First-principles data

With HSE12s, we obtain for BaAgGa2 (No. 63) a conventional cell volume of 412.9 Å³ and a number of formula units Z of 4. With PET-OMAD-S (machine-learned potential), we obtain for Li2CdSiTe2Se2 (No. 5) a conventional cell volume (Z = 2) of 420.3 Å³. With DFT (PBE), we obtain for Y4FePb12 (No. 229) a conventional cell volume of 978.5 Å³ and a number of formula units Z of 2. Calculations on Nb3MnO6 (P6322) with DFT (r2SCAN) yield a conventional cell volume of 243.1 Å³ and a number of atoms in the cell of 20. Calculations on Pt2B (P63/mmc) with DFT (PBEsol) yield a conventional cell volume (Z = 2) of 75.26 Å³ and a volume per atom of 12.54 Å³. Calculations on La4MnPdN4 (No. 65) with DFT (r2SCAN) yield a conventional cell volume (20 atoms) of 360.1 Å³. With DFT (r2SCAN), we obtain for Fe3CoAl4 (No. 123) a conventional cell volume (Z = 1) of 98.00 Å³. With DFT (r2SCAN), we obtain for Hf2Ti6N7 (No. 225) a conventional cell volume of 649.2 Å³, a number of atoms in the cell of 60 and a volume per atom of 10.82 Å³. With DFT (r2SCAN), we obtain for Ba2Sr2Hf3ZrO12 (P-1) a conventional cell volume of 282.8 Å³ and a number of atoms in the cell of 20. Calculations on Li2Pd(CO3)2 (No. 2) with hybrid DFT (HSE06) yield a conventional cell volume (Z = 1) of 126.2 Å³. Calculations on Cu2Te3 (No. 12) with rev-vdW-DF2 yield a conventional cell volume of 464.4 Å³ and a number of formula units Z of 4. With DFT (r2SCAN), we obtain for Hf2In2AlC4 (No. 194) a conventional cell volume of 250.7 Å³, a number of formula units Z of 2 and a volume per atom of 13.93 Å³.